formula  symmetry  case  functional  remark  result  experiment
zircon (ZrSiO4)  -  -  vdW-DF2  -  computed lowest direct bandgap 4.61 eV  -
Fe(110) coating on Y2O3(110)  -  -  r2SCAN+rVV10  this method failed a lab check: a work of adhesion's change between two substrates  interfacial work of separation 1.64 J m⁻²; interfacial work of adhesion (bounded above by 2γ of the metal) 1.64 J m⁻²; angle of contact 115 deg  -
IrNiTe6  R-3, no. 148  -  r2SCAN  -  unscreened intraband plasma energy 3.75 eV; unscreened plasma energy (minimum over polarisation directions) 3.31 eV; lowest plasmon energy 18.20 eV; −ε′/ε″ (633 nm) 0.35; solar absorptance of an opaque sample 35 %; T_lum (film thickness 10 nm) 19 %  -
Ti2Pt9Al  P4/mmm  -  r2SCAN  -  magnitude of CQ(Al) 0.309 MHz; highest zero-field quadrupole resonance frequency of the Al nuclei 0.093 MHz  -
Pu3Na4SbS8  R-3m, no. 166  121Sb nuclear gamma resonance (NGR) spectrum  r2SCAN  -  δ(Sb) relative to InSb -8.89 mm/s; e²qQ for Sb 1.54 mm/s; principal EFG component Vzz at the Sb site -3.51 ×10²¹ V/m²; EFG asymmetry parameter η at the Sb site 0.00  -
NaPtIrO4  Imma  -  r2SCAN  -  me* along c 0.67 m_0; effective mass of electrons along the crystallographic b axis 0.74 m_0; effective electron mass in the a direction 1.1 m_0  -
TaAgO3  R-3, no. 148  -  HSE06  doubtful: it includes the strain energy of another functional's geometry  formation enthalpy -2.12 eV per atom  -
InMnAg2S4  I-4, no. 82  -  r2SCAN  -  vibrational free energy at 50 K 31 meV atom⁻¹; vibrational free energy at 100 K 25 meV atom⁻¹; vibrational free energy at 200 K 2 meV atom⁻¹; vibrational free energy at 298 K -31 meV atom⁻¹; vibrational free energy at 600 K -175 meV atom⁻¹; vibrational free energy at 1000 K -426 meV atom⁻¹  -
CuHP2O6  C2/c, no. 15  -  r2SCAN+rVV10  -  magnitude of CQ(H) 0.048 MHz; highest zero-field quadrupole resonance frequency of the H nuclei 0.040 MHz; principal EFG component Vzz at the P site -7.29 ×10²¹ V/m²; EFG asymmetry parameter η at the P site 0.47  -
cubic CoSi(100)/fcc Ag(100)  -  -  r2SCAN+rVV10  -  interfacial work of separation 2.19 J m⁻²; shortest interfacial contact distance 2.45 Å; ΔΦ (CoSi relative to Ag) 0.28 eV  -
CaLa2N2  Immm  -  HSE06  -  computed band-gap energy 0.00 eV  -
ScAs  P63/mmc  -  r2SCAN  -  Sc-3d N(EF) per eV per Sc atom 0.18; As-4s N(EF) per eV per As atom 0.00; As-4p N(EF) per eV per As atom 0.048  -
NiCaAs2  I-4m2, no. 119  -  r2SCAN  -  volume-normalized absorption cross section of a small nanosphere in water (400–700 nm) 19 μm²/μm³; volume-normalized absorption cross section of a small nanosphere in water (700–1350 nm) 12 μm²/μm³  -
V4CoCuO12  P1, no. 1  at T = 300 K  r2SCAN+U  -  a-axis phonon thermal conductivity κph 2.7 W m⁻¹ K⁻¹; LTC along the b-axis 2.0 W m⁻¹ K⁻¹; c-axis lattice thermal conductivity 2.0 W m⁻¹ K⁻¹  -
TiGeO4  Cmmm, no. 65  -  r2SCAN  -  formation enthalpy -2.56 eV per atom  -
NaBa3Sm3Si6O20  Ama2  -  HSE06  4f levels left out  computed band-gap energy 6.36 eV  -
Ag3Cs3Sb2  R-3m, no. 166  -  r2SCAN+rVV10  -  formation enthalpy -0.42 eV per atom  -
YRbSi2O6  C2/c, no. 15  -  r2SCAN  -  effective mass of electrons 0.56 m_0  -
CdCl2-type MnCl2  -  -  r2SCAN+U+rVV10  -  Néel temperature TN 7.6 K; molecular-field ordering temperature 13 K; Curie-Weiss temperature θCW 9.3 K; magnon bandwidth 2.3 meV; max. magnon speed 0.19 km/s; lowest spin-wave speed c_min 0.10 km/s  Néel temperature 1.9 K (susceptibility peak), Curie-Weiss temperature -3.3 K (trigonal)
AuHgAg2I6  P1, no. 1  -  r2SCAN+rVV10  -  average Bader charge of Ag 0.36 e; average Bader charge of Hg 0.43 e; average Bader charge of Au 0.15 e; average Bader charge of I -0.22 e  -
CoV2O10P2  P2_1/c, no. 14  -  r2SCAN+U  without scattering by spins  κL along a at room temperature (BTE, r2SCAN+U) 6.86 W m⁻¹ K⁻¹; lattice contribution to the thermal conductivity along b at room temperature (Peierls–Boltzmann equation, r2SCAN with a Hubbard U correction) 5.05 W m⁻¹ K⁻¹; phonon thermal conductivity in the c direction at room temperature from the BTE with r2SCAN+U force constants 4.19 W m⁻¹ K⁻¹; r2SCAN+U Boltzmann-transport lattice thermal conductivity κl along the highest-κ direction at room temperature 6.87 W m⁻¹ K⁻¹; average lattice thermal conductivity of the isotopically pure crystal at room temperature (BTE, r2SCAN+U) 5.37 W m⁻¹ K⁻¹  -
InFeBa2O5  Imma, no. 74  at T = 300 K  r2SCAN+U  -  cubic anharmonic force as a percentage of the harmonic force at classical thermal displacements 18; four-phonon share of heat-carrying phonon scattering in per cent 14; percentage contribution of tunneling to thermal conductivity 18  -
SnRh4Mg2Ge  P4/mmm, no. 123  -  r2SCAN  -  principal EFG component Vzz at the Rh site 0.29 ×10²¹ V/m²; EFG asymmetry parameter η at the Rh site 0.38; principal EFG component Vzz at the Sn site 0.05 ×10²¹ V/m²; EFG asymmetry parameter η at the Sn site 0.00; principal EFG component Vzz at the Ge site -0.44 ×10²¹ V/m²; EFG asymmetry parameter η at the Ge site 0.00  -
FeLa2N3  Immm, no. 71  -  r2SCAN  -  total magnetic moment per atom 0.00 μB per atom  -
Sr5GeP2  P2_12_12_1, no. 19  -  r2SCAN  -  atomic volume 31.7 Å³/atom  -
AlGa4P2As3  R3m, no. 160  under biaxial strain of +3% in the (0001) plane  GFN1-xTB (tight binding)  -  atomic volume 24.0 Å³/atom  -
cubic NaCl(100)/rhombohedral RbHoS2(10-11)  -  -  r2SCAN+rVV10  -  interfacial work of separation 0.236 J m⁻²; shortest interfacial contact distance 2.74 Å; interface dipole potential 0.521 eV  -
palmierite-type V2Sr3O8  -  under biaxial strain of +3% in the (10-10) plane  r2SCAN  -  lowest zone-center optical phonon frequency (negative if imaginary) -78.38 cm-1; average electronic part of the relative permittivity 3.534; direction-averaged n(0) 1.880  -
melt-quenched amorphous Al–Si–O (25 at.% Al, 12.5 at.% Si and 62.5 at.% O)  -  O-site vacancy, site-averaged  HSE06  this method failed its lab check; a learned potential made the glass; HSE06 spreads holes too much in silica  effective correlation energy U_eff at q = +1 -1.56 eV; effective correlation energy U_eff at q = 0 2.81 eV; effective correlation energy U_eff at q = -1 -0.22 eV  -
Ga2In2BNP4  Cm, no. 8  -  r2SCAN  -  computed band-gap energy 0.34 eV  -
EuCdP2O7  P-1  -  r2SCAN  -  Eu 5d orbital occupancy per atom 0.8; mean energy of the filled europium 5d states measured from the Fermi level -7.70 eV; mean energy of the filled europium 4f states measured from the Fermi level -0.10 eV; Cd 4d orbital occupancy per atom 10; mean energy of the filled cadmium 4d states measured from the Fermi level -10.53 eV  -
1L-SiH/1L-Bi2Te2S  -  -  r2SCAN+rVV10 with HSE06 band edges  -  ΔEc (SiH relative to Bi2Te2S) 2.26 eV  -